{"compound": "SrScIn", "space_group": "P4/nmm", "method": "DFT (PBEsol)", "cell volume V (Z = 2) [Å³]": 186.3}
{"compound": "cubic TaFe2Ir", "space_group": "F-43m, #216", "method": "r2SCAN meta-GGA", "cell volume V [Å³]": 226.1, "number of formula units Z": 4}
{"compound": "monoclinic C11H8O3", "space_group": "C2/c, #15", "method": "r2SCAN+rVV10", "cell volume V [Å³]": 844.8, "number of atoms in the cell": 88}
{"compound": "rhombohedral Cu3TeO3F3", "space_group": "R3, #146", "method": "SevenNet-0 (machine-learned potential)", "cell volume V (hexagonal axes) [Å³]": 378.0, "number of formula units Z": 3}